crystal & symmetry & theory & result \\
\hline
CsSrRu4As4 & P4/mmm & DFT-r2SCAN & unit cell volume (10 atoms) 222.0 Å³ \\
CdGa2GeAs4 & P2221 & r2SCAN+rVV10 & unit cell volume 379.7 Å³; number of formula units Z 2 \\